First-principles data

IrPd5Al6 (Immm); r²SCAN; colour CIELAB (L*): 76; colour CIELAB (a*): 14; colour CIELAB (b*): 30; colour CIELAB (C*): 33
calcium copper fluoride (CaCu2F9) (P321, #150); r²SCAN; energy above hull: 77 meV/atom; cohesive energy: 3.58 eV/atom; density: 3.74 g/cm³